Calculated properties

r2SCAN meta-GGA run on ordered Hf₂In₀.₅Al₀.₅ (C2/m, #12) finished: enthalpy of formation = -0.24 eV atom⁻¹
PET-OMat-S (machine-learned potential) run on CsCd2 (Imma) finished: bulk elastic modulus = 11 GPa
HSE06 hybrid DFT run on Y2AgCu4Ga3 (C222), Si substituting for Ga (4-fold site), 1 in 9 finished: mean density of states in a window of roughly ±0.4 eV centred on EF = 0.421 states/eV per atom
r2SCAN meta-GGA run on Ca₂IrInN (P4/mmm, #123) finished: bare Drude plasma energy = 5.64 eV, minimum principal-axis bare plasma energy ħω_p,min = 5.29 eV, lowest plasmon energy = 8.65 eV, −ε1/ε2 at 633 nm = 0.75, solar absorptance αs (opaque) = 36 %, luminous transmittance of a 10 nm thick film = 39 %
r2SCAN meta-GGA run on Ba₂LaAg₅S₆ (C2/m, #12) finished: ε∞ = 6.40, lattice contribution to the static dielectric constant = 7.71, refr. index = 2.53, birefringence δ = 0.069, reflectance in the transparent region below the gap = 0.188, optical polarizability = 51.5 Å³ per formula unit
r2SCAN shifted to the HSE06 gap run on YAgOS (Pcca, #54) finished: refractive index extrapolated to infinite wavelength = 2.48, ε∞ = 6.15, n at 589 nm = 2.63, static electronic birefringence = 0.039, birefringence at 589 nm = 0.056, constringence = 13
r2SCAN meta-GGA run on BaAu₂Sn₂ (P4/nmm, #129) finished: imaginary part of the dielectric constant due to interband transitions at 0.5 eV = 58, imaginary part of the dielectric constant due to interband transitions at 0.75 eV = 27, imaginary part of the dielectric constant due to interband transitions at 1 eV = 19, imaginary part of the dielectric constant due to interband transitions at 1.25 eV = 20, imaginary part of the dielectric constant due to interband transitions at 1.5 eV = 19, imaginary part of the dielectric constant due to interband transitions at 2 eV = 14
HSE06 hybrid DFT run on Mn2VAl3 (P4/mmm) (remark: doubtful) finished: VRH shear modulus G = 81.18 GPa, Young's modulus E in the Hill approximation = 191.3 GPa, elastic constant C11 = 238.5 GPa, elastic constant C12 = 10.59 GPa, elastic constant C13 = 51.45 GPa, elastic constant C33 = 187.9 GPa
r2SCAN + SOC run on NbVZn₄ (F4̄3m, #216) finished: spin part of the magnetisation = 0.10 T
r2SCAN meta-GGA run on TaPd₅ (C2/m, #12) finished: lowest optical phonon frequency at Γ (imaginary shown as negative) = 102.8 cm-1
r2SCAN+rVV10 run on AgCdInSe₃ (Cm, #8), at 300 K finished: lattice contribution to the thermal conductivity parallel to a = 0.64 W m⁻¹ K⁻¹, lattice thermal conductivity along [010] = 1.1 W m⁻¹ K⁻¹, κL along c = 0.67 W m⁻¹ K⁻¹
r2SCAN+rVV10 run on Mg(NH₃)(H₅BN)₂ (100) (P2₁/c, #14), top layer a half-occupied layer of H, then a half-occupied layer of H, N, a half-occupied layer of H and B finished: surface energy σ = 0.18 J/m^2